Formula	Symmetry	Case	Theory	Result
Au3 Cu1 Sb4 Sn4	P-43m, No. 215	-	DFT (r2SCAN)	formation enthalpy 0.1 eV/atom
Sc3Ru2RhGa3	P-62m	-	DFT (r2SCAN)	N_3d(EF) of Sc in states/(eV·Sc atom) 0.59; N_4d(EF) of Ru in states/(eV·Ru atom) 0.58; N_4d(EF) of Rh in states/(eV·Rh atom) 0.39; N_4s(EF) of Ga in states/(eV·Ga atom) 0.041; N_4p(EF) of Ga in states/(eV·Ga atom) 0.51
Ca2SiB2O7	P-421m	N on O's site, site 8f at 0.08 0.18 0.81, in the growth that favours it most	r2SCAN with HSE06 band edges	defect formation energy of the +2 charge state for EF at the valence band edge 0.98 eV; defect formation energy of the +1 charge state for EF at the valence band edge 1.60 eV; defect formation energy of the 0 charge state for EF at the valence band edge 2.71 eV; defect formation energy of the -1 charge state for EF at the valence band edge 5.31 eV
C10H17N7O2	P-1, No. 2	-	hybrid DFT (HSE06)	calculated energy band gap 2.9 eV